Simulation summary

Calculations on AgScSSe (R3m) with DFT (r2SCAN) yield a frequency of the lowest Γ-point optical mode (negative values denote imaginary frequencies) of 50.46 cm-1. Calculations on CaFe2O4-type La2BaO4 with DFT (r2SCAN) yield a mean linear CTE at 300 K of 12.6 ppm/°C, a fully quasi-harmonic thermal expansion coefficient at 300 K of 13.2 ppm/°C, a mode-averaged Grüneisen parameter ⟨γ⟩ at T = 300 K of 1.52, a thermal pressure coefficient at 300 K of 3.1 MPa/K, a relative volume increase due to zero-point motion of 0.55 % of volume and an equilibrium volume at 300 K of 18.17 Å3/atom. With r²SCAN+rVV10, we obtain for ThCs2Br5Cl (I4mm) a splitting of the top two valence bands of 0.03 eV. With DFT (r2SCAN), we obtain for Au3LaCa2 (Cmmm) a V_zz(Ca) of -0.20 ×10²¹ V/m², an EFG asymmetry (Ca) of 0.47, an absolute value of the nuclear quadrupole coupling constant of calcium of 0.201 MHz, a frequency of the uppermost Ca NQR line of 0.042 MHz, a V_zz(La) of 3.79 ×10²¹ V/m² and an EFG asymmetry (La) of 0.02. With HSE06 with spin-orbit coupling, we obtain for CuRb5As2 (P63/mmc) a minimum direct gap minus fundamental gap from HSE06 with spin-orbit coupling of 0.13 eV and an E_g(HSE06) − E_g(HSE06+SOC) of 0.01 eV. With r²SCAN+rVV10, we obtain for MnBi6Se10 (R-3m) a 6s-projected electron count per Bi site in the occupied bands of 2.0, a normalized first moment of the occupied Bi 6s projected density of states about the VBM of -10.53 eV, a 6p-projected electron count per Bi site in the occupied bands of 2.3, a 3d-projected electron count per Mn site in the occupied bands of 5.3, a normalized first moment of the occupied Mn 3d projected density of states about the VBM of -3.14 eV and a 4p-projected electron count per Se site in the occupied bands of 4.6. With r²SCAN+rVV10 with HSE06 band edges, we obtain for the point defect In_Sn in SnPO3F (P21/c) (in the growth that favours it most) an energy of defect formation with the Fermi level at the gap centre of 0.96 eV. Calculations on Au2CuGeP2 (P-1) with r²SCAN+rVV10 yield a D_calc of 9.29 g/cm3, an E_hull (compound itself excluded from the hull) of 65 meV atom⁻¹, a cohesion energy of 3.89 eV/atom and a N(E_F) of 0.22 per eV per atom. With r²SCAN+rVV10 with HSE06 band edges, we obtain for the point defect V_Cd in CdMgTe2 (Pmn21) a no. of unpaired electrons for defect charge +2 of 0.00, a no. of unpaired electrons for defect charge -1 of 1 and a no. of unpaired electrons for defect charge -2 of 0.00. With DFT (r2SCAN), we obtain for BiYCaSrO6 (P-1) a calculated Kane energy E_P of the lowest direct interband transition of 0.07 eV. With hybrid DFT (HSE06), we obtain for electrons in NaSmSe2 (R-3m) a thermopower S with 1e+18 carriers/cm³ at 600 K of -607 μV K⁻¹, a thermopower S with 1e+19 carriers/cm³ at 600 K of -409 μV K⁻¹, a thermopower S with 1e+20 carriers/cm³ at 600 K of -218 μV K⁻¹ and a thermopower S with 1e+21 carriers/cm³ at 600 K of -74 μV K⁻¹. Calculations on the interface between Pd(111) and HfO2(100) (polar orthorhombic hafnia type) with r²SCAN+rVV10 (remark: this method failed a lab check: a work of adhesion's change between two substrates) yield an interfacial cleavage energy of 1.42 J m⁻², an effective work of adhesion min(W_sep, 2γ_metal) of 1.42 J m⁻² and an equilibrium contact angle of 104 deg. With SevenNet-l3i5 (machine-learned potential), we obtain for Mo2VTe6 (C2/m) (remark: doubtful: it includes the strain energy of another functional's geometry) a heat of formation of -0.27 eV/atom. Calculations on hole transport in ScBiTe3 (R3m) with HSE06 with spin–orbit coupling yield a thermopower S with 1e+18 carriers/cm³ at 900 K of 23 μV K⁻¹, a thermopower S with 1e+19 carriers/cm³ at 900 K of 62 μV K⁻¹ and a thermopower S with 1e+20 carriers/cm³ at 900 K of 157 μV K⁻¹. Calculations on TiN (P63/mmc) (started as wurtzite) with MS-PBEl yield a N(E) within ~0.2 eV of E_F of 0.490 states/eV per atom, a mean Fermi speed of 4.877 10⁵ m/s, an intraband plasma frequency ω_p (isotropic average) of 5.548 eV, a ħω_p,ab of 5.185 eV, a Drude plasma frequency for light polarized along c of 6.210 eV and a ⟨ρλ⟩ (orientational average) of 8.726 10⁻¹⁶ Ω m². As measured, TiN (Fm-3m) has a plasma energy of 7 eV. With DFT (r2SCAN), we obtain for Pd3MoTi4 (P4/mmm) a total magnetic moment per atom of 0.00 μB per atom. With DFT (LDA), we obtain for Be2TeSe (Cmmm) a bulk modulus of 66 GPa. With DFT (r2SCAN), we obtain for Mn5V4Zr (P4/mmm) a real part of the dielectric constant at a wavelength of 633 nm of 4.4 and an imaginary dielectric function ε_2(633 nm) of 18. Calculations on the neutral point defect Zn_Sc in Zn2ScGe (P4/mmm) (32-atom cell) with DFT (r2SCAN) yield an average displacement of first-nearest-neighbor atoms away from the defect site of -0.059 Å and a displacement d_max of the most displaced host atom of 0.088 Å. With r²SCAN+SOC, we obtain for NbFe2 (Fd-3m) a N(E) within ~0.2 eV of E_F of 1.030 states/eV per atom, a maximum site-projected spin moment of 2.441 Bohr magnetons and a maximum absolute local orbital moment of 0.037 Bohr magnetons. With r²SCAN+U, we obtain for the (11-1) surface of Cs2NaMnF6 (C2/m) (ending in Cs over F) a displacement of surface cesium atoms away from the middle of the slab of -0.23 Å. Calculations on VTiAs2 (Pmc21) with DFT (PBEsol) (remark: without LO-TO splitting) yield a top zone-centre optical mode of 321 cm-1. With DFT (r2SCAN), we obtain for Sn4Cu3MgCa2 (P-4m2) a calculated band gap of 0.00 eV. With LAK, we obtain for the point defect Ge_Ga (site 2 of 2) in defect chalcopyrite Ga2MnSe4 (25% Ge) a total spin moment per cell of 9.002 Bohr magnetons and a maximum site-projected spin moment of 4.337 Bohr magnetons. Calculations on Sn2Ga3ZnY3 (P-62m) with DFT (r2SCAN) yield a CIELAB lightness L* of 80, an a* coordinate in CIELAB color space of 1, a CIELAB yellow-blue coordinate b* of -2 and a C* (CIELAB color) of 3. With DFT (r2SCAN), we obtain for AlNaP2S6 (Fdd2) (at 600 K) a κ-weighted median phonon group velocity for transport along the most conductive direction of 2.2 km s⁻¹ and a median lifetime of phonons carrying heat along the best-conducting direction of 4.2 ps. With SOGGA, we obtain for Ag4ZrMg3 (P4/mmm) a frequency of the lowest Γ-point optical mode (negative values denote imaginary frequencies) of 48.63 cm-1. Calculations on IrCoSb6 (Pmmn) with hybrid DFT (HSE06) yield a calculated band gap of 0.59 eV. Calculations on TlHSeO3 (P-1) with r²SCAN shifted to the HSE06 gap yield a refractive index at 589 nm at 13° to the c axis of 1.98, a real part of the refractive index at 589 nm with the electric field 39° off the a axis of 2.00 and a refractive index at 589 nm for light polarized at 31° to b of 2.08. Calculations on NaOH (Pbcm) with DFT (r2SCAN) yield an energy above the convex hull of 0.0 meV atom⁻¹, a cohesion energy of 3.52 eV/atom and a D_calc of 2.34 g/cm3. Experiment gives NaOH (Cmcm) a cohesive energy of 999.75 kJ/mol (enthalpy of atomisation at 298.15 K) and a density of 2.03 g/cm³. With DFT (PBEsol), we obtain for Mg3Hg3S4Se2 (P3m1) a frequency of the lowest Γ-point optical mode (negative values denote imaginary frequencies) of 18.73 cm-1. Calculations on CaAu2 (Imma) with DFT (r2SCAN) yield a bulk modulus of 76 GPa.